DFT results

GaAlB2N4 in R3m, No. 160 was studied in r²SCAN, where its cell volume (hexagonal axes) equals 201.5 Å³ and its number of atoms in the cell equals 24.
Mg4Cu4Sn3Ge in P-43m, No. 215 was studied in r²SCAN, where its cell volume (12 atoms) equals 228.0 Å³.
Within GGA-PBE, K2TaNbO6 in Fm-3m, No. 225 is found to have a cell volume of 521.2 Å³ and a number of formula units Z of 4.
Within PET-MAD-S 1.6 (machine-learned potential), ScPt2Ag in I4/mmm is found to have a cell volume of 131.7 Å³ and a number of formula units Z of 2.
Within r2SCAN+rVV10, La6AsS5 in C2/m is found to have a cell volume (Z = 2) of 622.6 Å³.
La2Co2Ge in R-3m was studied in GGA-PBEsol, where its cell volume (hexagonal axes) equals 355.2 Å³, its number of formula units Z equals 3 and its volume per atom equals 23.68 Å³.
Within SCAN, SrPbHf2O6 in P4/mmm, No. 123 is found to have a cell volume of 137.4 Å³ and a number of formula units Z of 1.
Within GGA-PBEsol, Cr3Ga in Pm-3n, No. 223 is found to have a cell volume (8 atoms) of 93.26 Å³.
Within GGA-PBE, rock salt CdS in Fm-3m, No. 225 is found to have a cell volume of 165.2 Å³ and a number of formula units Z of 4.
Within PET-MAD-S 1.6+D3(BJ) (machine-learned potential), Ga2PAs in P3m1, No. 156 is found to have a cell volume of 84.68 Å³ and a number of formula units Z of 1.
La3AgGeS7 in P6_3, No. 173 was studied in SCAN, where its cell volume (24 atoms) equals 558.6 Å³.
CaMgSiO4 olivine was studied in r2SCAN0, where its cell volume (28 atoms) equals 335.2 Å³.
LaAuSi in P6_3/mmc, No. 194 was studied in TM, where its cell volume equals 136.1 Å³ and its number of atoms in the cell equals 6.
Within PET-OMAD-S (machine-learned potential), SnC in P6_3mc, No. 186 is found to have a cell volume of 127.5 Å³, a number of formula units Z of 4 and a volume per atom of 15.94 Å³.
Cd4SnSiO8 in F-43m was studied in PBE+D3(BJ), where its cell volume (56 atoms) equals 727.9 Å³.
Ti2IrAl5 in C2/m, No. 12 was studied in HISS, where its cell volume equals 242.1 Å³ and its number of atoms in the cell equals 16.